At the r2SCAN+rVV10 level, MgNiFeSnSe4 (Pmmn) shows a cell volume V of 346.7 Å³ and a number of atoms in the cell of 16.
At the PET-OMat-S (machine-learned potential) level, orthorhombic Nb2WCo4Cu (Pmmm, no. 47) shows a cell volume V of 105.0 Å³, a number of formula units Z of 1 and a volume per atom of 13.13 Å³.